Simulation summary

Compound & Symmetry & Theory & Formation energy of a 5 nm particle, from slabs that a learned potential relaxed and DFT didn't [eV per atom] \\
\hline
NdBiOS$_2$ & P4/nmm & r2SCAN, with faces that a learned potential relaxed and DFT didn't & -1.770 \\
MgCuIn & P$\bar{6}$2m & r2SCAN, with faces that a learned potential relaxed and DFT didn't & 0.034 \\